Simulation summary

cubic MgRh2Si (Fm-3m); r2SCAN; unit cell dimension a: 5.951 Å; density ρ: 8.138 g/cm³; avg. NN distance rNN: 2.577 Å
orthorhombic ordered Mg0.5Zn0.5S(010) surface (Pmc21), 13.5 Å film; PBEsol+D3; CBM depth below vacuum: 3.51 eV
amorphous Ge30Nb26Ta24Hf20 oxide; r²SCAN+rVV10 (remark: a learned potential made the glass); mean Born charge of Ge: 3.85 e; mean Born charge of Hf: 5.13 e; mean Born charge of Nb: 5.77 e; mean Born charge of O: -2.27 e; mean Born charge of Ta: 5.78 e
rhombohedral BaCo3V2O8(OH)2 (R-3m); r²SCAN+U (remark: has imaginary modes; without LO-TO splitting); highest optical phonon frequency at Γ: 3129 cm⁻¹